r2SCAN+rVV10 run on SnHgCu2Te3Se (Cm), 300 K finished: frequency at which the normalised accumulated lattice thermal conductivity reaches 50% = 21 cm-1, frequency at which the normalised accumulated lattice thermal conductivity reaches 90% = 73 cm-1
PBEsol+DMFT at 600 K run on MnBeO2 (Pna2_1), double counting: following, bands: pbesol, kelvin: 600 finished: magnetic-ion contribution to the states at the poorer edge of the DMFT gap (0 if there is no gap or a wide band sets it) = 0.00 %
r2SCAN with HSE06 band edges run on PtZnBa3O6 (R-3c), point defect Va(Ba) (remark: further charges may be stable) finished: FWHM at 300 K of the luminescence from electron capture by a centre of charge -1 = 0.53 eV
r2SCAN run on C14 Laves phase Cr2Ti(10-11) surface, terminated by a half-occupied layer of Cr over TiCr finished: WF = 3.54 eV
r2SCAN+rVV10 with HSE06 band edges run on MoMgTeO6 (P2_12_12), point defect Te(Mg), optimal growth conditions for forming the defect (remark: further charges may be stable) finished: defect formation energy E^f for a mid-gap Fermi level = 0.89 eV
r2SCAN run on BaBOF3 (P2_1/c), 600 K finished: median free path ℓ of the phonons that carry heat = 1.5 nm, median vg (heat carriers) = 2.2 km s⁻¹, median heat-carrier lifetime = 0.70 ps
r2SCAN run on amorphous Fe60Co28B6Zr6 (remark: a learned potential made the glass; this method failed its lab check) finished: phononic thermal conductivity kph at 300 K = 0.89 W/(m K)
r2SCAN+rVV10 run on BiYTe (Pnma) finished: E_f = -1.17 eV atom⁻¹